When Pd2RuTe2 in Ibam is calculated with r2SCAN, the imaginary part of the dielectric constant due to interband transitions at 3 eV is 13 and the imaginary part of the dielectric constant due to interband transitions at 5 eV is 6.7. When CuAl2Se4 in I-4 is calculated with LDA, the volume per atom is 21.8 A^3/atom. We ran r2SCAN on Sc6NiBi2 in P-62m and found that its electronic density of states N(EF) with SO coupling is 0.66 per eV per atom. When CsRuP2O7 in C2 is calculated with HSE06, the maximum absolute local magnetic moment on Ru (atomic-sphere integration) is 0.65 μ_B.